First-principles data

compound & symmetry & theory & result \\
\hline
monoclinic Cd1 Se3 Te1 Zn3 & Cm & PBEsol & cell volume 401.3 Å³; number of formula units Z 2 \\
hexagonal Al5 W1 & P6$_3$22 & PET-MAD-S 1.6 (machine-learned potential) & unit cell volume (12 atoms) 180.9 Å³; volume per atom 15.07 Å³ \\
orthorhombic Pb3 S2 Se2 Sn1 & Cmmm & PBEsol & volume of the conventional unit cell 424.6 Å³; number of atoms in the cell 16 \\
orthorhombic Ca2 Na1 O4 Tl1 & Imma & r2SCAN & volume of the conventional unit cell (32 atoms) 431.7 Å³; volume per atom 13.49 Å³ \\
orthorhombic K3 Nb2 O9 Ta1 & Cmm2 & r2SCAN & volume of the conventional unit cell (Z = 2) 386.4 Å³; volume per atom 12.88 Å³ \\
monoclinic Al5 Ga3 P2 Sb6 & Pm & r2SCAN & unit cell volume 432.1 Å³; number of formula units Z 1 \\
orthorhombic K1 P2 Pt1 Rb1 & Cmcm & r2SCAN+rVV10 & unit cell volume 546.8 Å³; number of formula units Z 4; volume per atom 27.34 Å³ \\
TlCuZn12S14 & P1 & r2SCANh & volume of the unit cell 558.0 Å³; number of atoms in the cell 28 \\
orthorhombic S2 Sc2 Te1 & Immm & AM05 & volume of the conventional unit cell (10 atoms) 244.0 Å³ \\
orthorhombic Ge1 Pt4 Y1 & Pmma & PBEsol & unit cell volume 204.0 Å³; number of atoms in the cell 12; volume per atom 17.00 Å³ \\
orthorhombic Al1 As1 Ge1 & Imm2 & r2SCAN+rVV10 & unit cell volume 275.0 Å³; number of formula units Z 4; volume per atom 22.92 Å³ \\
cubic Co1 Sn2 & Fm$\bar{3}$m & r2SCAN+rVV10+SOC & cell volume (Z = 4) 228.2 Å³; volume per atom 19.02 Å³ \\
cubic As1 Nb1 & Fm$\bar{3}$m & r2SCAN & volume of the conventional unit cell 145.4 Å³; number of formula units Z 4 \\
Nb & - & PBEsol & unit cell volume 34.98 Å³; number of atoms in the cell 2 \\
orthorhombic Cr1 O12 Te3 & Pmm2 & PET-MAD-S 1.6 (machine-learned potential) & cell volume 211.7 Å³; number of formula units Z 1; volume per atom 13.23 Å³ \\
tetragonal Co1 Ni1 Ru1 Si6 & I4mm & SevenNet-0 (machine-learned potential) & unit cell volume 249.1 Å³; number of atoms in the cell 18 \\
t-ZrO$_2$ & - & revPBE & unit cell volume 70.67 Å³; number of formula units Z 2 \\
rhombohedral Li2 O6 Sb1 Ta1 & R$\bar{3}$ & AM05 & cell volume (hexagonal axes) 323.1 Å³; number of formula units Z 3; volume per atom 10.77 Å³ \\
tetragonal S1 V2 & P4/nmm & rVV10 & cell volume 88.51 Å³; number of formula units Z 2; volume per atom 14.75 Å³ \\
monoclinic Ge2 Li1 Na1 & C2 & PBE & unit-cell volume 505.1 Å³; number of formula units Z 6 \\
orthorhombic Pd1 Pt1 Si2 & Pmc2$_1$ & r2SCAN & conventional cell volume (8 atoms) 119.6 Å³ \\
monoclinic Cd2 Hg1 Mg1 Te4 & Cm & MACE-MPA-0+D3(BJ) (machine-learned potential) & unit cell volume 555.6 Å³; number of formula units Z 2 \\
rhombohedral Ga1 Mn8 Nb3 & R3m & r2SCAN & volume of the conventional unit cell (hexagonal axes) 513.7 Å³; number of formula units Z 3 \\
CaMgTi2O6 & P42/nmc & r2SCAN & unit-cell volume (40 atoms) 420.4 Å³; volume per atom 10.51 Å³ \\
K2ZnF4 & I4/mmm & HSE06 & volume of the conventional unit cell 219.2 Å³; number of atoms in the cell 14 \\
trigonal Ge1 Si2 Sn1 & P31m & r2SCAN+rVV10 & volume of the conventional unit cell 286.5 Å³; number of formula units Z 3 \\
rhombohedral Au1 Ba2 Br1 O2 & R$\bar{3}$m & HSE06 & volume of the conventional unit cell (hexagonal axes) 488.3 Å³; number of formula units Z 3; volume per atom 27.13 Å³ \\
tetragonal C1 N1 O2 Ta4 & P4/mmm & PBEsol & cell volume V (Z = 2) 181.1 Å³; volume per atom 11.32 Å³ \\
Bi2Si3O9 & P63/m & r2SCAN & cell volume V (28 atoms) 385.8 Å³ \\
PbGePBr & Pmn21 & rev-vdW-DF2 & unit-cell volume (Z = 2) 204.8 Å³; volume per atom 25.60 Å³ \\
Cu3Ge & P63/mmc & PBEsol & cell volume V 97.79 Å³; number of atoms in the cell 8 \\
monoclinic Cu2 In2 S3 Te1 & C2 & r2SCAN & volume of the unit cell (16 atoms) 371.8 Å³; volume per atom 23.24 Å³ \\